Computed values

Formula, Space group, System, Theory, "κ_L in the highest-conductivity direction (BTE, PBEsol, 300 K) [W/m-K]", Directionally averaged isotopically pure lattice thermal conductivity κ_lat at 300 K from the Boltzmann transport equation with the PBEsol functional [W/m-K], 4ph share of the total scattering rate of heat-carrying phonons in a PBEsol phonon BTE calculation at 300 K [%], PBEsol BTE phonon MFP at 50% thermal conductivity accumulation at 300 K [nm], "κ_lat (a axis, 300 K, PBEsol BTE) [W/m-K]", PBEsol phonon thermal conductivity in the b direction at 300 K from Boltzmann transport theory [W/m-K]
hexagonal ScInO3, P63cm, temperature: 300, PBEsol, 3.11, 2.30, 13.9, 15.3, 1.86, 1.86
monoclinic Ag2MgSiTeS3, Cm, temperature: 300, PBEsol, 1.01, 0.70, 34.3, 3.5, 0.56, 1.01